Simulation summary

Task: estimate the r²SCAN with HSE06 band edges result for Li at an interstitial site (Liᵢ) in yttrium(III) fluoride in No. 176 (at the chemical potential limit most favorable to the defect) (remark: further charges may be stable).
Answer: formation energy with Fermi level at valence band top (charge +1) -7.52 eV and formation energy with Fermi level at valence band top (charge 0) 1.27 eV

Task: estimate the r²SCAN with HSE06 band edges result for Ga-site Mg (Mg_Ga) in GaAl₂N₃ in No. 8 (2a site (0.33, 0, 0.66), most favorable growth conditions for the defect) (remark: further charges may be stable).
Answer: formation energy with Fermi level at valence band top (charge 0) 2.01 eV and formation energy with Fermi level at valence band top (charge -1) 2.95 eV

Q: What does r²SCAN with HSE06 band edges give for interstitial H in BaTiO3 in C2221 (in the growth that favours it most) (remark: further charges may be stable)?
A: The formation energy with Fermi level at valence band top (charge +1) is -1.93 eV and the formation energy with Fermi level at valence band top (charge 0) is 1.58 eV.

Task: estimate the r²SCAN with HSE06 band edges result for a B-on-S antisite defect (B_S) in SrB₂S₄ in No. 14 (Wyckoff position 4e (0.47, 0.2, 0.06), at the chemical potential limit most favorable to the defect) (remark: further charges may be stable).
Answer: formation energy with Fermi level at valence band top (charge +3) 0.80 eV, formation energy with Fermi level at valence band top (charge +2) 0.92 eV, formation energy with Fermi level at valence band top (charge +1) 1.31 eV, formation energy with Fermi level at valence band top (charge 0) 3.67 eV, formation energy with Fermi level at valence band top (charge -1) 5.80 eV and formation energy with Fermi level at valence band top (charge -2) 8.61 eV